{"formula": "film of ZrN (100) [Fm-3m] on Cu3Al (001) [Pmmn]", "xc": "r2SCAN+rVV10", "work per unit area to separate the interface into two free surfaces [J/m²]": 2.08, "minimum interfacial distance [Å]": 2.10, "ΔΦ (ZrN relative to Cu3Al) [eV]": -2.60}
{"formula": "AgO4PZn", "sg": "I-4, #82", "case": "(001) biaxial strain, ε = +1.6%", "xc": "PBEsol", "lowest zone-center optical phonon frequency (negative if imaginary) [cm⁻¹]": 66.92, "direction-averaged optical dielectric constant": 3.164, "static refractive index n(0) averaged over directions": 1.779, "refractive index difference ne − no": -0.023}
{"formula": "O7Zr3", "sg": "P-1, #2", "xc": "r2SCAN+rVV10", "mass density [g/cm^3]": 5.27, "E_coh per atom [eV per atom]": 7.18}
{"formula": "PbMnPa2O8", "sg": "Cmmm", "xc": "r2SCAN", "shortest Mn–O bond length [Å]": 1.94, "shortest Pa–O bond length [Å]": 2.14, "shortest Pb–O bond length [Å]": 2.35}
{"formula": "Ag5Al", "sg": "P4/mmm, #123", "case": "-0.75% axial strain in the [100] direction", "xc": "HSE06", "calculated VBM–CBM gap [eV]": 0.0}
{"formula": "Ba2SeTe", "sg": "R3m, #160", "xc": "r2SCAN+rVV10", "conduction-band density-of-states effective mass [m₀]": 1.2, "conduction band effective density of states Nc at room temperature [cm^-3]": 3.3e+19, "E_CB2 − E_CB1 [eV]": 1.59, "hole eff. mass [m₀]": 0.66, "density-of-states mass md* for holes [m₀]": 0.93, "Nv at room temperature [cm^-3]": 2.2e+19}
{"formula": "AsInSe3", "sg": "Cmc21, #36", "xc": "r2SCAN with spin–orbit coupling", "remark": "The undoped crystal's own electrons and holes change the coefficient by 10 μV/K or more up to 10¹⁸ per cm³ at 900 K, and the second set's often at heavier doping and lower temperature too. Those values hang on the gap, and on giving electrons and holes the same relaxation time. r2SCAN usually makes a gap too narrow. HSE06 gives these bands a gap of 1.12 eV", "number density of carriers of each sign without doping at 600 K [cm^-3]": 8.4e+15, "number density of carriers of each sign without doping at 900 K [cm^-3]": 3.9e+17}
{"formula": "Ga5Ir3", "sg": "P-4n2, #118", "xc": "r2SCAN", "worst-axis ρ0λ [×10⁻¹⁶ Ω m²]": 155}
{"formula": "Al4SiO8", "sg": "C2/m", "case": "Si on Al's site, site 4i at 0.46 0 0.28", "xc": "r2SCAN with HSE06 band edges", "unpaired electron number in the q = +1 state": 0.00, "unpaired electron number in the q = 0 state": 1, "unpaired electron number in the q = -1 state": 0.00}
{"formula": "Au2GaMg2", "sg": "P4/mbm, #127", "xc": "r2SCAN", "remark": "metallic, and in good metals electrons carry most of the heat", "bulk/shear modulus ratio": 3.21, "speed of longitudinal sound waves [km/s]": 3.55, "transverse wave speed cT [km/s]": 1.66, "mean acoustic wave velocity [km/s]": 1.87, "TD [K]": 211, "minimal lattice thermal conductivity (k_min) [W/mK]": 0.55}
{"formula": "CaCu2O3", "sg": "Pmmn", "xc": "PBEsol+U", "wavenumber of the highest-lying longitudinal polar phonon [cm⁻¹]": 647}
{"formula": "Cl7PaRb2", "sg": "C2/c, #15", "xc": "r2SCAN+rVV10", "centroid of the occupied Cl 3p PDOS (E_VBM = 0) [eV]": -1.56}
{"formula": "Ca2MnS3", "sg": "P-3m1", "xc": "MACE-MPA-0 (machine-learned potential)", "remark": "not the ground state; without LO-TO splitting", "highest phonon wavenumber at q = 0 (without LO–TO splitting) [cm⁻¹]": 300}
{"formula": "C14H20O3", "sg": "P-1", "xc": "r2SCAN+rVV10", "ΔEf [eV per atom]": -0.2}
{"formula": "As4CdGa4S", "sg": "R3m, #160", "case": "electrons in the conduction band", "xc": "r2SCAN with spin–orbit coupling", "Seebeck coefficient S at T = 600 K and doping concentration 1e+18 cm⁻³ [μV K⁻¹]": -240, "Seebeck coefficient S at T = 600 K and doping concentration 1e+19 cm⁻³ [μV K⁻¹]": -96}
{"formula": "BaHf2O7Sr2", "sg": "I4/mmm, #139", "xc": "r2SCAN", "effective mass of electrons in the (001) plane [m₀]": 0.36, "effective electron mass in the c direction [m₀]": 28}
{"formula": "CoCs2Se4V", "sg": "Fddd, #70", "xc": "r2SCAN+rVV10", "total magnetic moment per atom [Bohr magnetons per atom]": 0.0}
{"formula": "Mg2NiZn2", "sg": "Ibam", "xc": "r2SCAN", "calculated VBM–CBM gap [eV]": 0.0}
{"formula": "Bi2CaO4", "sg": "C2/m, #12", "case": "oxygen self-interstitial, at the allowed chemical potentials that minimize its formation energy", "xc": "r2SCAN with HSE06 band edges", "charge-state +2 formation energy (EF at the VB maximum) [eV]": 0.17, "charge-state +1 formation energy (EF at the VB maximum) [eV]": 1.18, "charge-state 0 formation energy (EF at the VB maximum) [eV]": 1.65, "charge-state -1 formation energy (EF at the VB maximum) [eV]": 3.03, "charge-state -2 formation energy (EF at the VB maximum) [eV]": 4.52}
{"formula": "AlGd3S7Zn", "sg": "P63, #173", "xc": "r2SCAN and HSE06", "ε∞": 6.06, "lattice contribution to the permittivity ε_latt": 8.44, "refractive index n": 2.46, "birefringence": 0.054, "R (below Eg)": 0.178, "high-frequency polarizability α∞ [Å³ per formula unit]": 38.6}
{"formula": "Al4IrNi2Rh", "sg": "P4/mmm, #123", "xc": "PET-OMat-S (machine-learned potential)", "remark": "without LO-TO splitting", "highest phonon wavenumber at q = 0 (without LO–TO splitting) [cm⁻¹]": 403}
{"formula": "BHf5Sn3(10-10) slab", "sg": "P63/mcm, #193", "xc": "r2SCAN", "remark": "on (10−10), with the saddle 0.52 eV below the gas", "H2O dissociation barrier starting from the gas-phase molecule at the r2SCAN level [eV]": 0.00}
{"formula": "AuCa2Pt", "sg": "Amm2, #38", "case": "neutral platinum antisite on the gold site, 24-site supercell, all Δμ = 0 relative to the elemental phases", "xc": "LDA", "remark": "doubtful: it includes the strain energy of another functional's geometry", "E_f [eV]": -0.1}
{"formula": "F3H5Sr4", "sg": "P-43m, #215", "xc": "DSH", "calculated VBM–CBM gap [eV]": 5.9}
{"formula": "Li2S3Te(012) slab", "sg": "P21/c, #14", "xc": "r2SCAN+rVV10", "γ_surf [J/m²]": 0.3}
{"formula": "ZnScGaO4", "sg": "R3m", "xc": "r2SCAN+rVV10", "lowest optical phonon frequency ω_opt(Γ) [cm⁻¹]": 104, "maximum phonon frequency ω_max at Γ (with NAC) [cm⁻¹]": 703}
{"formula": "Ca2Cr2CsH11", "sg": "I4/mmm, #139", "xc": "r2SCAN", "total magnetic moment per atom [Bohr magnetons per atom]": 0.0}
{"formula": "Cd2ZnS3", "sg": "Imm2", "xc": "HSE06", "calculated VBM–CBM gap [eV]": 2.4}
{"formula": "inverse spinel Fe2O4Ti", "sg": "Imma, #74", "measured": "Fe2O4Ti (spinel, Fd-3m): saturation moment per atom = 0.0514 μB", "xc": "PBE", "total magnetic moment per atom [Bohr magnetons per atom]": 0.0}
{"formula": "La6P3S2Te", "sg": "C2/m, #12", "xc": "r2SCAN+rVV10", "⟨V_Bader⟩(La) [Å^3]": 22.9, "⟨V_Bader⟩(P) [Å^3]": 32.2, "⟨V_Bader⟩(Te) [Å^3]": 39.1, "⟨V_Bader⟩(S) [Å^3]": 30.9}
{"formula": "I6PuSr", "sg": "C2/c, #15", "xc": "r2SCAN+rVV10", "energy above hull (E_hull) [meV atom⁻¹]": 38, "E_coh per atom [eV per atom]": 3.19, "mass density [g/cm^3]": 5.01, "E_form (SOC) [eV per atom]": -1.399}
{"formula": "CoW2", "sg": "I4/mcm, #140", "xc": "PBEsol", "lowest zone-center optical phonon frequency (negative if imaginary) [cm⁻¹]": 48.21}